r²SCAN gives orthorhombic AlCuBa in Pnma an ε2 at 0.5 eV excluding the intraband (Drude) term of 42, an ε2 at 0.75 eV excluding the intraband (Drude) term of 50, an ε2 at 1 eV excluding the intraband (Drude) term of 37, an ε2 at 1.25 eV excluding the intraband (Drude) term of 27, an ε2 at 1.5 eV excluding the intraband (Drude) term of 22 and an ε2 at 2 eV excluding the intraband (Drude) term of 13.
r²SCAN gives rhombohedral Pd3CuSe6 in R3 an ε2 at 3 eV excluding the intraband (Drude) term of 8.7 and an ε2 at 5 eV excluding the intraband (Drude) term of 3.0.
r²SCAN+rVV10 predicts that LaY2Te3 in Immm has an ε2 at 3 eV excluding the intraband (Drude) term of 2.0 and an ε2 at 5 eV excluding the intraband (Drude) term of 9.4.
r²SCAN predicts that Nb2RhIr5 in Pbam has an ε2 at 3 eV excluding the intraband (Drude) term of 40 and an ε2 at 5 eV excluding the intraband (Drude) term of 12.
r²SCAN predicts that tetragonal RhMo2 in I4/mmm has an ε2 at 0.5 eV excluding the intraband (Drude) term of 47, an ε2 at 0.75 eV excluding the intraband (Drude) term of 48, an ε2 at 1 eV excluding the intraband (Drude) term of 51, an ε2 at 1.25 eV excluding the intraband (Drude) term of 71, an ε2 at 1.5 eV excluding the intraband (Drude) term of 50 and an ε2 at 2 eV excluding the intraband (Drude) term of 39.
r²SCAN gives tetragonal Zn7CuLa2 in P-4m2 an ε2 at 3 eV excluding the intraband (Drude) term of 6.3 and an ε2 at 5 eV excluding the intraband (Drude) term of 7.4.
r²SCAN gives tetragonal Pt2MgY in P4/mmm an ε2 at 0.5 eV excluding the intraband (Drude) term of 44, an ε2 at 0.75 eV excluding the intraband (Drude) term of 37, an ε2 at 1 eV excluding the intraband (Drude) term of 24, an ε2 at 1.25 eV excluding the intraband (Drude) term of 18, an ε2 at 1.5 eV excluding the intraband (Drude) term of 19 and an ε2 at 2 eV excluding the intraband (Drude) term of 15.
r²SCAN gives hexagonal Sn2NiNb6 in P-62m an ε2 at 0.5 eV excluding the intraband (Drude) term of 79, an ε2 at 0.75 eV excluding the intraband (Drude) term of 44, an ε2 at 1 eV excluding the intraband (Drude) term of 43, an ε2 at 1.25 eV excluding the intraband (Drude) term of 40, an ε2 at 1.5 eV excluding the intraband (Drude) term of 36 and an ε2 at 2 eV excluding the intraband (Drude) term of 26.
r²SCAN gives tetragonal Al5CoMn in P4/mmm an ε2 at 0.5 eV excluding the intraband (Drude) term of 30, an ε2 at 0.75 eV excluding the intraband (Drude) term of 21, an ε2 at 1 eV excluding the intraband (Drude) term of 26, an ε2 at 1.25 eV excluding the intraband (Drude) term of 23, an ε2 at 1.5 eV excluding the intraband (Drude) term of 23 and an ε2 at 2 eV excluding the intraband (Drude) term of 20.
r²SCAN gives rhombohedral Zn2Ni2NbTi2 in R-3m an ε2 at 3 eV excluding the intraband (Drude) term of 17 and an ε2 at 5 eV excluding the intraband (Drude) term of 9.2.
r²SCAN gives Ba2SrAl2Si2 in Immm an ε2 at 0.5 eV excluding the intraband (Drude) term of 5.3, an ε2 at 0.75 eV excluding the intraband (Drude) term of 12, an ε2 at 1 eV excluding the intraband (Drude) term of 10, an ε2 at 1.25 eV excluding the intraband (Drude) term of 12, an ε2 at 1.5 eV excluding the intraband (Drude) term of 11 and an ε2 at 2 eV excluding the intraband (Drude) term of 14.
r²SCAN predicts that monoclinic In2Mg7Ba3 in P2/m has an ε2 at 3 eV excluding the intraband (Drude) term of 8.4 and an ε2 at 5 eV excluding the intraband (Drude) term of 2.5.